A-site-ordered perovskite SmCu3Fe4O12, at 600 K by r²SCAN+U => isotopically pure lattice thermal conductivity 3.9 W/(m K), isochoric heat capacity 3.82 MJ/(m³ K), heat capacity weighted anharmonic linewidth percent of frequency 3.9, cubic forces at classical thermal displacements percent of harmonic 20
Mn4Co8Si3B (space group Pm-3m) by r²SCAN => theoretical band gap 0.00 eV